DFT results

Within r2SCAN+DMFT at 600 K, paramagnetic, monoclinic CuO in C2/c (double counting: following, kelvin: 600) is found to have a maximum persistent local magnetic moment along one axis in the paramagnetic state (DMFT) of 0.82 Bohr magnetons and a largest equal-time local moment ⟨m_z²⟩^(1/2) from dynamical mean-field theory (DMFT) of 0.93 Bohr magnetons.